Simulation summary

| Compound | Symmetry | Method | Remark | Result |
|---|---|---|---|---|
| Ti2V2O7 | P1 | r2SCAN+U and HSE06 | signs depend on the cell's orientation | piezoelectric charge constant (d21) 0.0 pC/N; piezoelectric charge constant (d22) -0.3 pC/N; piezoelectric charge constant (d23) -1.9 pC/N; piezoelectric charge constant (d24) -4.4 pC/N; piezoelectric charge constant (d25) 4.8 pC/N; piezoelectric charge constant (d26) 5.4 pC/N |
| Li4Ga3Si3O12Cl | P-43n, #218 | DFT-r2SCAN | signs depend on the cell's orientation | piezoelectric charge constant (d14) 4.6 pC/N |
| NH4LiBeF4 | Pna21 | DFT-r2SCAN | signs depend on the cell's orientation | piezoelectric charge constant (d15) 5.3 pC/N; piezoelectric charge constant (d24) 17.7 pC/N; piezoelectric charge constant (d31) 2.0 pC/N; piezoelectric charge constant (d32) 10.0 pC/N; piezoelectric charge constant (d33) -5.9 pC/N |
| Ag2CdSiSeS3 | Cm, #8 | DFT-r2SCAN | signs depend on the cell's orientation | piezoelectric charge constant (d31) 5.0 pC/N; piezoelectric charge constant (d32) -5.7 pC/N; piezoelectric charge constant (d33) 0.2 pC/N; piezoelectric charge constant (d35) 1.2 pC/N |
| Ag2PbGeS4 | Ama2, #40 | DFT-r2SCAN | signs depend on the cell's orientation | piezoelectric charge constant (d15) 113 pC/N; piezoelectric charge constant (d24) 23.2 pC/N; piezoelectric charge constant (d31) -6.0 pC/N; piezoelectric charge constant (d32) 11.3 pC/N; piezoelectric charge constant (d33) 36.3 pC/N |
| Bi7Ta3O18 | P1, #1 | DFT-r2SCAN | signs depend on the cell's orientation | piezoelectric charge constant (d31) -2.1 pC/N; piezoelectric charge constant (d32) -2.2 pC/N; piezoelectric charge constant (d33) 2.6 pC/N; piezoelectric charge constant (d34) -2.4 pC/N; piezoelectric charge constant (d35) 2.7 pC/N; piezoelectric charge constant (d36) 5.5 pC/N |
| CaLaCrTaO6 | Pc | r2SCAN+U and HSE06 | signs depend on the cell's orientation | piezoelectric charge constant (d11) 1.7 pC/N; piezoelectric charge constant (d12) -0.3 pC/N; piezoelectric charge constant (d13) -3.5 pC/N; piezoelectric charge constant (d15) 2.2 pC/N; piezoelectric charge constant (d24) -0.9 pC/N; piezoelectric charge constant (d26) -0.7 pC/N |
| Dy3CuGeS7 | P63 | DFT-r2SCAN | signs depend on the cell's orientation | piezoelectric charge constant (d14) 1.8 pC/N; piezoelectric charge constant (d15) 6.5 pC/N; piezoelectric charge constant (d31) 22.6 pC/N; piezoelectric charge constant (d33) -65.2 pC/N |
| Ag2CdSnSe2S2 | Fmm2, #42 | r2SCAN+rVV10 and r2SCAN | signs depend on the cell's orientation | piezoelectric charge constant (d15) -15.9 pC/N; piezoelectric charge constant (d24) 19.0 pC/N; piezoelectric charge constant (d31) -5.9 pC/N; piezoelectric charge constant (d32) 7.0 pC/N; piezoelectric charge constant (d33) -1.3 pC/N |
| ZnIn2TeSe3 | P1 | r2SCAN+rVV10 and r2SCAN | signs depend on the cell's orientation | piezoelectric charge constant (d11) 1.7 pC/N; piezoelectric charge constant (d12) -0.8 pC/N; piezoelectric charge constant (d13) -0.8 pC/N; piezoelectric charge constant (d14) -5.8 pC/N; piezoelectric charge constant (d15) 1.0 pC/N; piezoelectric charge constant (d16) 0.3 pC/N |
| La3Si2O7Cl3 | P21, #4 | DFT-r2SCAN | signs depend on the cell's orientation | piezoelectric charge constant (d14) 2.4 pC/N; piezoelectric charge constant (d16) -5.0 pC/N; piezoelectric charge constant (d21) -0.9 pC/N; piezoelectric charge constant (d22) -3.1 pC/N; piezoelectric charge constant (d23) -1.4 pC/N; piezoelectric charge constant (d25) 2.2 pC/N |
| Cs4Cu3F10 | C2, #5 | r2SCAN and HSE06 | signs depend on the cell's orientation | piezoelectric charge constant (d14) -0.9 pC/N; piezoelectric charge constant (d16) -0.9 pC/N; piezoelectric charge constant (d21) -1.5 pC/N; piezoelectric charge constant (d22) -1.4 pC/N; piezoelectric charge constant (d23) 2.3 pC/N; piezoelectric charge constant (d25) 0.8 pC/N |
| ZnIn2SnP4 | I-42m, #121 | DFT-r2SCAN | signs depend on the cell's orientation | piezoelectric charge constant (d14) -0.2 pC/N; piezoelectric charge constant (d36) -0.3 pC/N |
| orthorhombic trithallium lead pentabromide | - | r2SCAN+rVV10 and r2SCAN | signs depend on the cell's orientation | piezoelectric charge constant (d14) -0.1 pC/N; piezoelectric charge constant (d25) 7.6 pC/N; piezoelectric charge constant (d36) -0.5 pC/N |
| CaTiSi2O7 | C2, #5 | DFT-r2SCAN | signs depend on the cell's orientation | piezoelectric charge constant (d34) -23.5 pC/N; piezoelectric charge constant (d36) 1.1 pC/N |
| chalcopyrite BeSnP2 | - | DFT-r2SCAN | signs depend on the cell's orientation | piezoelectric charge constant (d14) -0.8 pC/N; piezoelectric charge constant (d36) -0.4 pC/N |
| InSb(P2O7)2 | Pna21, #33 | DFT-r2SCAN | signs depend on the cell's orientation | piezoelectric charge constant (d15) -0.2 pC/N; piezoelectric charge constant (d24) 0.3 pC/N; piezoelectric charge constant (d31) -0.1 pC/N; piezoelectric charge constant (d32) 0.3 pC/N; piezoelectric charge constant (d33) 0.5 pC/N |
| molybdenum dinitride | P-6m2, #187 | DFT-r2SCAN | signs depend on the cell's orientation | piezoelectric charge constant (d22) -2.5 pC/N |
| Ba3Y4O9 | R32, #155 | DFT-r2SCAN | signs depend on the cell's orientation | piezoelectric charge constant (d11) -0.4 pC/N; piezoelectric charge constant (d14) 4.8 pC/N |